Computed values

PBEsol gives Na$_{2}$GaBC$_{2}$ (P$\bar{6}$m2) a volume of the unit cell of 74.67 Å³ and a number of atoms in the cell of 6.